Calculated properties

r²SCAN gives Pd2Ag2Ga7 [C2/m] an interband ε2 at 3 eV of 14 and an interband ε2 at 5 eV of 5.8. r²SCAN gives Fe2ZnAl [Cmmm] a largest magnetic moment from the spin density integrated over an atomic sphere of 2.60 Bohr magnetons.